Calculated properties

Q: What does r2SCAN with HSE06 band edges give for an O-for-P substitution (O_P) in Cu4SiP8 [I41/a] (at (0.09, 0.14, 0.37), Wyckoff 16f)?
A: The (+/−) defect level above the top of the valence band is 1.00 eV and the (+/−) defect level below the bottom of the conduction band is 0.93 eV.

Task: estimate the HSE06 result for N on O's site in MgSnO3 [R3c].
Answer: (3+/2+) defect level above the top of the valence band 1.09 eV, (3+/2+) defect level below the bottom of the conduction band 3.06 eV, (0/−) defect level above the top of the valence band 2.76 eV and (0/−) defect level below the bottom of the conduction band 1.39 eV

Task: estimate the r2SCAN+rVV10 with HSE06 band edges result for a F-for-Te substitution (F_Te) in CdCuAgSiTe4 [I-4] (remark: further charges may be stable).
Answer: (+/−) defect level above the top of the valence band 1.11 eV and (+/−) defect level below the bottom of the conduction band 0.05 eV

Task: estimate the r2SCAN+rVV10 with HSE06 band edges result for a vacant Se site (Va_Se) in GaZnLa3Se7 [P63] (Wyckoff 6c, x = 0.09, y = 0.57, z = 0.73) (remark: further charges may be stable).
Answer: (2+/0) defect level above the top of the valence band 0.91 eV and (2+/0) defect level below the bottom of the conduction band 1.54 eV

Task: estimate the HSE06 result for a vacant Cd site (Va_Cd) in zinc-blende cadmium monosulfide.
Answer: (4+/2+) defect level above the top of the valence band 0.25 eV, (4+/2+) defect level below the bottom of the conduction band 1.86 eV, (2+/0) defect level above the top of the valence band 0.87 eV, (2+/0) defect level below the bottom of the conduction band 1.24 eV, (0/2−) defect level above the top of the valence band 1.06 eV and (0/2−) defect level below the bottom of the conduction band 1.04 eV

Task: estimate the r2SCAN with HSE06 band edges result for interstitial H in CuScHfS4 [Imma].
Answer: (+/0) defect level above the top of the valence band 0.89 eV and (+/0) defect level below the bottom of the conduction band 0.01 eV

Q: What does r2SCAN with HSE06 band edges give for interstitial H in GaAl3O6 [P-1]?
A: The (+/−) defect level above the top of the valence band is 4.29 eV and the (+/−) defect level below the bottom of the conduction band is 1.48 eV.

Q: What does DD-RSH-CAM give for Mg on Y's site in YBi(PO4)2 [I-4m2] (remark: further charges may be stable)?
A: The (0/−) defect level above the top of the valence band is 1.18 eV and the (0/−) defect level below the bottom of the conduction band is 6.47 eV.

Q: What does HSE06 give for a vacant B site (Va_B) in kotoite-type trimagnesium diborate?
A: The (2−/3−) defect level above the top of the valence band is 4.54 eV and the (2−/3−) defect level below the bottom of the conduction band is 2.73 eV.

Task: estimate the HSE06 result for N on Te's site in ScInTe3 [Cmc21] (site 4a at 0 0.4 0.69).
Answer: (0/−) defect level above the top of the valence band 0.03 eV and (0/−) defect level below the bottom of the conduction band 1.13 eV

Task: estimate the DD-RSH-CAM result for a Li-for-Sr substitution (Li_Sr) in tetragonal strontium zirconium trioxide [I4/mcm] (remark: further charges may be stable; The perfect crystal gains by a distortion that a defect or a carrier set off in another calculation, so it is probably unstable at 0 K, and these numbers are for the undistorted form).
Answer: (+/0) defect level above the top of the valence band 1.61 eV, (+/0) defect level below the bottom of the conduction band 4.87 eV, (0/−) defect level above the top of the valence band 1.91 eV and (0/−) defect level below the bottom of the conduction band 4.57 eV

Task: estimate the r2SCAN with HSE06 band edges result for a Li-for-Ca substitution (Li_Ca) in scheelite-type calcium selenate.
Answer: (0/−) defect level above the top of the valence band 1.49 eV and (0/−) defect level below the bottom of the conduction band 4.28 eV

Q: What does r2SCAN+rVV10 with HSE06 band edges give for a vacant Se site (Va_Se) in Sn2Zr3Se8 [C2/m] (4i site at (0.38, 0, 0.56)) (remark: further charges may be stable)?
A: The (2+/+) defect level above the top of the valence band is 0.89 eV, the (2+/+) defect level below the bottom of the conduction band is 0.01 eV, the (+/0) defect level above the top of the valence band is 0.90 eV and the (+/0) defect level below the bottom of the conduction band is 0.00 eV.

Task: estimate the r2SCAN with HSE06 band edges result for an O self-interstitial (O_i) in Ag2ZrSe2O6F2 [Cmce] (remark: further charges may be stable).
Answer: (0/2−) defect level above the top of the valence band 2.28 eV and (0/2−) defect level below the bottom of the conduction band 1.47 eV

Q: What does r2SCAN with HSE06 band edges give for interstitial H (H_i) in W2Sr3O9 [C2/c]?
A: The (+/0) defect level above the top of the valence band is 3.68 eV and the (+/0) defect level below the bottom of the conduction band is 0.62 eV.

Task: estimate the HSE06 result for Ge vacancy in wurtzite-stannite Cu2CdGeS4 [Pmn21].
Answer: (2+/+) defect level above the top of the valence band 0.27 eV, (2+/+) defect level below the bottom of the conduction band 1.41 eV and (2−/3−) defect level above the top of the valence band 1.59 eV

Q: What does r2SCAN+rVV10 with HSE06 band edges give for interstitial Te in MgTe [F-43m] (remark: further charges may be stable)?
A: The (2+/0) defect level above the top of the valence band is 0.62 eV, the (2+/0) defect level below the bottom of the conduction band is 2.71 eV, the (0/2−) defect level above the top of the valence band is 3.10 eV and the (0/2−) defect level below the bottom of the conduction band is 0.23 eV.

Q: What does DD-RSH-CAM give for a Ga-for-Si substitution (Ga_Si) in beta-moly disilicide [P6222]?
A: The (0/−) defect level above the top of the valence band is 0.00 eV and the (0/−) defect level below the bottom of the conduction band is 0.37 eV.

Q: What does r²SCAN give for the S-vacancy pair (S_O–Va_Ga) in beta-gallium sesquioxide (remark: S_O–v_Ga(+3) can rearrange into a lower defect; S_O–v_Ga can rearrange into a lower defect)?
A: The (3+/0) defect level above the top of the valence band is 1.54 eV.

Q: What does HSE06 give for a N-for-Te substitution (N_Te) in ZrOTe [P4/nmm]?
A: The (+/−) defect level above the top of the valence band is 0.63 eV and the (+/−) defect level below the bottom of the conduction band is 0.66 eV.

Q: What does HSE06 give for an As self-interstitial (As_i) in quartz-type boron arsenate [P3121] (remark: further charges may be stable)?
A: The (3+/+) defect level above the top of the valence band is 2.66 eV, the (3+/+) defect level below the bottom of the conduction band is 3.90 eV, the (+/−) defect level above the top of the valence band is 3.43 eV and the (+/−) defect level below the bottom of the conduction band is 3.14 eV.

Q: What does r2SCAN with HSE06 band edges give for a Fe-for-Mg substitution (Fe_Mg) in ZnMg2S3 [Cc] (site 4a: 0 0.08 0)?
A: The (+/0) defect level above the top of the valence band is 1.58 eV, the (+/0) defect level below the bottom of the conduction band is 2.52 eV, the (0/−) defect level above the top of the valence band is 3.63 eV and the (0/−) defect level below the bottom of the conduction band is 0.46 eV.

Q: What does r2SCAN with HSE06 band edges give for cerium replacing gold in AuAsO4 [C2/c] (remark: further charges may be stable)?
A: The (+/0) defect level above the top of the valence band is 2.27 eV, the (+/0) defect level below the bottom of the conduction band is 1.45 eV, the (0/2−) defect level above the top of the valence band is 3.26 eV and the (0/2−) defect level below the bottom of the conduction band is 0.45 eV.

Task: estimate the HSE06 result for La on Sr's site in Sr2BiV3O11 [P-1] (site 2i at 0.15 0.25 0.48) (remark: further charges may be stable).
Answer: (+/0) defect level above the top of the valence band 2.94 eV and (+/0) defect level below the bottom of the conduction band 1.11 eV

Task: estimate the r2SCAN with HSE06 band edges result for a P-for-O substitution (P_O) in Si2ON2 (disilicon dinitride oxide) [Cmc21].
Answer: (+/0) defect level above the top of the valence band 1.12 eV, (+/0) defect level below the bottom of the conduction band 5.49 eV, (0/−) defect level above the top of the valence band 3.05 eV and (0/−) defect level below the bottom of the conduction band 3.56 eV

Task: estimate the HSE06 result for a vacant Zr site (Va_Zr) in BaZr(BO3)2 (barium zirconium borate) [R-3].
Answer: (0/2−) defect level above the top of the valence band 2.05 eV, (0/2−) defect level below the bottom of the conduction band 4.01 eV, (2−/4−) defect level above the top of the valence band 2.42 eV and (2−/4−) defect level below the bottom of the conduction band 3.64 eV

Q: What does r2SCAN with HSE06 band edges give for a Br-for-Te substitution (Br_Te) in RuAsTe [P21/c] (remark: further charges may be stable)?
A: The (+/0) defect level above the top of the valence band is 1.55 eV and the (+/0) defect level below the bottom of the conduction band is 0.09 eV.

Q: What does r2SCAN+rVV10 with HSE06 band edges give for a Cl-for-S substitution (Cl_S) in HfS2 (hafnium(IV) sulfide) [R-3m]?
A: The (+/0) defect level above the top of the valence band is 1.76 eV and the (+/0) defect level below the bottom of the conduction band is 0.02 eV.

Q: What does DD-RSH-CAM give for a Cl-for-S substitution (Cl_S) in RbBS3 [P21/c] (crystallographic site 4e, x/a = 0.06, y/b = 0.7, z/c = 0.87)?
A: The (+/−) defect level above the top of the valence band is 2.29 eV and the (+/−) defect level below the bottom of the conduction band is 2.38 eV.

Task: estimate the r²SCAN result for the Sr-F pair (Sr_Zr–F_i) in monoclinic zirconium(IV) oxide [P21/c] (remark: Sr_Zr–F_i(-1) can rearrange into a lower defect; the host may rearrange around Sr_Zr–F_i(-1); Sr_Zr–F_i can rearrange into a lower defect).
Answer: (−/3−) defect level above the top of the valence band 1.42 eV

Task: estimate the r2SCAN with HSE06 band edges result for interstitial H in La2OSeF2 [R-3m].
Answer: (+/−) defect level above the top of the valence band 1.85 eV and (+/−) defect level below the bottom of the conduction band 1.91 eV

Q: What does HSE06 give for Sr on Hf's site next to Ti on Hf's site in HfO2 [Pca21] (remark: the host may rearrange around Sr_Hf–Ti_Hf(+2); the host may rearrange around Sr_Hf–Ti_Hf(+1))?
A: The (2+/+) defect level above the top of the valence band is 0.51 eV and the (2+/+) defect level below the bottom of the conduction band is 5.58 eV.